When monoclinic Ag2 Cd1 S3 Si1 Te1 [Cm, monoclinic] is calculated with HSE06+SOC, the undoped electrical conductivity over relaxation time along the best-conducting direction at 900 K is 0.00080 ×10¹⁸ per Ω m s, the intrinsic conductivity per relaxation time σ/τ at 900 K along the second most conductive axis is 0.00061 ×10¹⁸ per Ω m s and the intrinsic conductivity per relaxation time σ/τ at 900 K along the least conductive axis is 0.00053 ×10¹⁸ per Ω m s. We ran r2SCAN+U on monoclinic La1 Mo1 O6 Sr2 [P2_1/c, monoclinic] and found that its mean Mo spin moment together with the spin it induces in its surroundings is 1 μ_B. When monoclinic O9 Se3 Te1 [Cc, monoclinic] is calculated with r²SCAN, the tellurium electric field gradient (Vzz) is -22.0 ×10²¹ V/m² and the EFG asymmetry parameter η at the Te site is 0.21. We ran PBEsol on Ti2MoGa2 [P4/mbm] and found that its formation enthalpy is -0.39 eV per atom. When tetragonal Co1 Ni1 Ru4 Ta2 [P4/mmm, tetragonal] is calculated with PBEsol, the volume per atom is 13.5 Å3/atom. When interstitial F in BaTiF6 [R-3m] (in the growth that favours it most) is calculated with r2SCAN with HSE06 band edges, the defect formation energy with EF halfway between the VBM and CBM is 1.46 eV. When tetragonal Cu2 Mn2 Ni1 [P4_2/m, tetragonal] is calculated with r²SCAN, the bulk modulus B is 131 GPa. We ran r2SCAN+SOC on La3SbN2 [Pmmn] (remark: The undoped crystal's own electrons and holes change the coefficient by 10 μV/K or more up to 10¹⁸ per cm³ at 300 K, up to 10¹⁹ at 600 K and up to 10²⁰ at 900 K, and the second set's often at heavier doping and lower temperature too. Those values hang on the gap, and on giving electrons and holes the same relaxation time. r2SCAN usually makes a gap too narrow. HSE06 gives these bands a gap of 0.25 eV) and found that its intrinsic electrical conductivity in the a direction divided by the relaxation time at 300 K is 0.16 ×10¹⁸ per Ω m s, its intrinsic electrical conductivity in the a direction divided by the relaxation time at 600 K is 1.7 ×10¹⁸ per Ω m s, its intrinsic electrical conductivity in the a direction divided by the relaxation time at 900 K is 4.9 ×10¹⁸ per Ω m s, its undoped electrical conductivity over relaxation time along the b axis at 300 K is 0.016 ×10¹⁸ per Ω m s, its undoped electrical conductivity over relaxation time along the b axis at 600 K is 0.14 ×10¹⁸ per Ω m s and its undoped electrical conductivity over relaxation time along the b axis at 900 K is 0.30 ×10¹⁸ per Ω m s. We ran r²SCAN on Sc2ZnAl2 [C2/m] and found that its nearest-neighbour bond length d(Zn–Al) is 2.49 Å and its nearest-neighbour bond length d(Sc–Al) is 2.89 Å. When P4/nmm ZrSiSe(001) on Fd-3m CoAl2O4(100) is calculated with r2SCAN+rVV10, the shortest interatomic distance across the interface is 2.29 Å. When Cr substituting for Si in Cu2HgSiS4 [Pmn21] (1 in 4) is calculated with SOGGA11, the theoretical widest gap in the density of states around EF is 0.365 eV and the theoretical occupied-unoccupied gap is 0.365 eV. When benitoite-type BaSi4O9 (at T = 600 K) is calculated with r²SCAN, the median heat-carrier speed in the most thermally conductive direction is 2.6 km/s and the median lifetime of phonons carrying heat along the best-conducting direction is 0.90 ps. We ran r²SCAN on rhombohedral Hf3 N2 [R-3c, rhombohedral] and found that its volume per atom is 13.7 Å3/atom. When NbV2B [Cmcm] is calculated with r²SCAN, the unscreened Drude ħω_p is 3.53 eV, the minimum principal-axis bare plasma energy ħω_p,min is 2.64 eV, the lowest plasmon energy is 21.43 eV, the total solar absorptance of an opaque surface is 42 %, the luminous transmittance T_lum for a 10 nm thin film is 18 % and the width of the hyperbolic frequency range is 0.00 eV. When tetragonal C4 U1 W4 [P4/m, tetragonal] is calculated with r²SCAN, the total spin magnetization with SOC is 0.04 μB per formula unit. When orthorhombic In2 O6 Sn1 Zn1 [Ibca, orthorhombic] is calculated with r2SCAN+rVV10, the volume per atom is 12.3 Å3/atom.